DFT results

crystal; symmetry; functional; r2SCAN high-frequency relative permittivity
cubic K6BiH2I; No. 225; r2SCAN; 4.45